First-principles data

r²SCAN gives Cs6K4CuAgSb4 (P2/m) a unit cell volume of 658.2 Å³ and a number of atoms in the cell of 16.